Computed values

RbLi2FeF6 (R-3) / r2SCAN+U (remark: the magnetic order is undecided) / net magnetic moment: 5.0 μB/formula unit
Ca<sub>3</sub>Fe<sub>2</sub>PbO<sub>9</sub> (P-3m1, trigonal) / PBEsol (remark: another spin order may be lower) / net magnetic moment: 5.91 μB/formula unit
WReSe<sub>3</sub>Te (P3m1, trigonal) / optB86b-vdW / net magnetic moment: 0.11 μB/formula unit
Ba(ClO4)2 (Fddd) / r²SCAN / net magnetic moment: 0.00 μB/formula unit